First-principles data

Li2VO2F2 [Cm]
functional: r²SCAN+U
V–O nearest-neighbor distance: 1.65 Å
Li–F nearest-neighbor distance: 1.84 Å

Mg2VRh3 [Cmmm]
functional: r²SCAN
V–Rh nearest-neighbor distance: 2.55 Å
Mg–Rh nearest-neighbor distance: 2.61 Å

AcMoO4Br [C2/m]
functional: r²SCAN
Mo–O nearest-neighbor distance: 1.75 Å
Ac–O nearest-neighbor distance: 2.53 Å
Ac–Br nearest-neighbor distance: 3.12 Å

LiCa2PdN [P4/mmm]
functional: r²SCAN
Li–N nearest-neighbor distance: 1.96 Å
Ca–N nearest-neighbor distance: 2.42 Å
Ca–Pd nearest-neighbor distance: 3.11 Å

TiTaSb [I4/mmm]
functional: r²SCAN
Ti–Sb nearest-neighbor distance: 2.80 Å
nearest-neighbour Ta–Ta distance: 2.86 Å

RbCa(CO3)2 [C2/c]
functional: r²SCAN
C–O nearest-neighbor distance: 1.27 Å
Ca–O nearest-neighbor distance: 2.34 Å
Rb–O nearest-neighbor distance: 2.86 Å

Cs3AcV2O8 [P-3m1]
functional: r²SCAN
V–O nearest-neighbor distance: 1.65 Å
Ac–O nearest-neighbor distance: 2.49 Å
Cs–O nearest-neighbor distance: 2.89 Å

AgInSnTe4 [I-4]
functional: r²SCAN+rVV10
Sn–Te nearest-neighbor distance: 2.78 Å
Ag–Te nearest-neighbor distance: 2.79 Å
In–Te nearest-neighbor distance: 2.82 Å